monoclinic Ba$_4$GeBr$_4$ (#12) by r2SCAN+rVV10 => volume 38.0 Å³ per atom
monoclinic PdGa$_2$Br$_6$Cl$_2$ (#12) by r2SCAN+rVV10 => electron effective mass along the b axis 2.3 mₑ, electron m* at 6° relative to [101] 8.5 mₑ
tetragonal Hf$_3$Cu$_4$Si$_6$ (#139) by r2SCAN (remark: metallic, and in good metals electrons carry most of the heat) => bulk-to-shear modulus ratio 1.57, longitudinal sound velocity v$_L$ 5.70 km/s, transverse acoustic velocity 3.35 km/s, mean acoustic wave velocity 3.71 km/s, θ$_{Debye}$ 452 K, lower limit of lattice thermal conductivity 1.2 W m⁻¹ K⁻¹
orthorhombic TiNiGe (#62), electrons by HSE06 + SOC => Seebeck coefficient (1e+18 cm⁻³ doping, 900 K) -22 uV/K, Seebeck coefficient (1e+19 cm⁻³ doping, 900 K) -23 uV/K, Seebeck coefficient (1e+20 cm⁻³ doping, 900 K) -30 uV/K, Seebeck coefficient (1e+21 cm⁻³ doping, 900 K) -67 uV/K